Calculated properties

Task: estimate the DFT-r2SCAN result for an interstitial magnesium atom in V2TiC2 in Immm.
Answer: interstitial magnesium binding energy -3.67 eV, insertion voltage for a single Mg atom -1.83 V, excess volume of the cell with one added Mg atom over the pristine cell 12.8 Å3 and Mg-induced change in net cell magnetic moment (one atom added) 0.00 μ_B

Task: estimate the DFT-r2SCAN result for interstitial Mg in wurtzite InN in P63mc.
Answer: interstitial magnesium binding energy -1.58 eV, insertion voltage for a single Mg atom -0.79 V, excess volume of the cell with one added Mg atom over the pristine cell 16.8 Å3 and Mg-induced change in net cell magnetic moment (one atom added) 0.00 μ_B